Calculated properties

[r²SCAN] tetragonal ordered Hf0.75Ti0.25Ir3 (space group P4/mmm, no. 123), neutral point defect V_{Hf} (site 1 of 2), 32-atom simulation cell, with respect to the elemental phases: ΔE_f = 6.30 eV
[PBEsol] rhombohedral Sr2PtAl (space group R3m, no. 160), neutral point defect Sr_{i}, 28-atom simulation cell, with respect to the elemental phases: ΔE_f = 1.57 eV
[r²SCAN] trigonal Ru2RhAl3 (space group P-3m1, no. 164), neutral point defect V_{Al} (next to 2 Rh and 6 Ru), 36-atom simulation cell, with respect to the elemental phases: ΔE_f = 4.73 eV
[r²SCAN] tetragonal YSc5Pd6 (space group P4/mmm, no. 123), neutral point defect V_{Sc}, Sc-rich limit: ΔE_f = 2.13 eV
[r2SCAN+SOC] trigonal ZrTi4NbN6 (space group P3m1, no. 156), neutral point defect V_{N} (site 3 of 6), 48-atom simulation cell, with respect to the elemental phases (remark: doubtful: the cells may differ in a second way, such as a distortion that only some of them made, so their differences needn't come from the stated change): ΔE_f = 3.03 eV
[SevenNet-l3i5 (machine-learned potential)] tetragonal Nb5Mo4Al (space group P4/mmm, no. 123), neutral point defect H_{i}, 40-atom simulation cell, with respect to the elemental phases: ΔE_f = 0.18 eV
[r²SCAN] wolframite-type GaNbO4, neutral point defect V_{Nb}, Nb-rich limit: ΔE_f = 14.49 eV
[r²SCAN] cubic Ba2InNbO6 (space group Fm-3m, no. 225), neutral point defect V_{O}, O-rich limit: ΔE_f = 5.05 eV
[PET-OMat-S (machine-learned potential)] trigonal Sn3PtS6Se2 (space group P3m1, no. 156), neutral point defect Pt_{S} (site 2 of 6), 36-atom simulation cell, with respect to the elemental phases (remark: doubtful: it includes the strain energy of another functional's geometry): ΔE_f = 1.11 eV
[LAK] Zr6MnSn2 (space group P-62m), neutral Mn-on-Sn antisite, 27-atom cell, from the pure elements (remark: doubtful: it includes the strain energy of another functional's geometry): ΔE_f = -0.03 eV
[r²SCAN] cubic ScHfIrRh (space group F-43m, no. 216), neutral point defect Hf_{Rh}, 32-atom simulation cell, with respect to the elemental phases: ΔE_f = 3.21 eV